Calculated properties

TM predicts that B2 CoGa (Pm3̄m) has a unit-cell volume (2 atoms) of 22.97 Å³.
r2SCAN+rVV10 predicts that tetragonal AlB₅P₆O₂₄ (P4̄) has a unit cell volume of 484.9 Å³, a number of formula units Z of 1 and a volume per atom of 13.47 Å³.
PBEsol gives WMnB8 (P2/m) a unit cell volume of 78.60 Å³ and a number of atoms in the cell of 10.
PBEsol gives rhombohedral InGa₃BBi₅ (R3m) a cell volume (hexagonal axes, Z = 3) of 916.6 Å³.
r2SCAN+rVV10 predicts that TmBr2F (Immm) has a volume of the conventional unit cell of 217.0 Å³ and a number of formula units Z of 2.
PBEsol gives B2 VRu (Pm3̄m) a volume of the conventional unit cell (Z = 1) of 26.21 Å³.
r2SCAN+rVV10 gives AgCu16Mg8Ge7Te32 (I-42m) a unit-cell volume (Z = 2) of 3589 Å³.
LDA predicts that cubic Rh₇Au (Fm3̄m) has a volume of the conventional unit cell of 438.0 Å³ and a number of formula units Z of 4.
PBEsol gives trigonal NbSiC₂ (P3m1) a volume of the conventional unit cell (16 atoms) of 193.6 Å³.
PBEsol predicts that rhombohedral CoPdSi₄ (R3̄m) has a conventional cell volume (hexagonal axes) of 504.9 Å³, a number of formula units Z of 6 and a volume per atom of 14.02 Å³.
r2SCAN+U gives tetragonal CuMg₄O₅ (I4/mmm) a cell volume (Z = 2) of 186.6 Å³.
PBE+D3(BJ) predicts that demicheleite-(Br) (BiSBr) has a volume of the conventional unit cell (Z = 4) of 321.6 Å³ and a volume per atom of 26.80 Å³.